We ran PBEsol on Co3Hf3Ge2Si (P-6) and found that its cell volume V (Z = 1) is 129.9 Å³. When Zn3CuLuTe5 (P3m1) is calculated with r2SCAN, the cell volume V (Z = 1) is 280.8 Å³. When HgZnCdMgSe4 (Pmm2) is calculated with r2SCAN, the cell volume V is 214.0 Å³ and the number of formula units Z is 1. We ran rev-vdW-DF2 on Hf3Te4 (R-3m) and found that its cell volume V (hexagonal axes) is 553.6 Å³ and its number of atoms in the cell is 21. We ran PBEsol on VRuCN (P6_3mc) and found that its cell volume V is 74.16 Å³ and its number of formula units Z is 2. When HgZnSeTe (R3m) is calculated with rSCAN, the cell volume V (hexagonal axes) is 347.3 Å³ and the number of formula units Z is 3. When Co2CdO4 (Fd-3m) is calculated with r2SCAN+U, the cell volume V (56 atoms) is 583.0 Å³. We ran Stillinger-Weber (force field) on Zn2Hg3Te5 (I-4m2) and found that its cell volume V is 629.0 Å³ and its number of formula units Z is 2. We ran PBE on Pb2Sr2As3Cl3 (Cm) and found that its cell volume V (20 atoms) is 586.7 Å³. When Cd3Au (P6_3cm) is calculated with r2SCAN, the cell volume V is 499.9 Å³ and the number of formula units Z is 6. When Cs2LiYBr6 (Fm-3m) is calculated with SCAN, the cell volume V (Z = 4) is 1345 Å³. We ran r2SCANh on V2W4O17 (C2/m) and found that its cell volume V (92 atoms) is 1268 Å³. We ran r2SCAN on Li2CaNiH4 (I-42m) and found that its cell volume V is 150.7 Å³ and its number of atoms in the cell is 16. We ran r2SCAN+U on CrF3 (R-3) and found that its cell volume V (hexagonal axes, Z = 6) is 313.4 Å³. When Ga2MgTe4 (Ama2) is calculated with PBEsol, the cell volume V is 883.7 Å³ and the number of atoms in the cell is 28. When Li3PSe4 (Pmn21) is calculated with PET-OMAD-S (machine-learned potential), the cell volume V is 360.9 Å³ and the number of atoms in the cell is 16.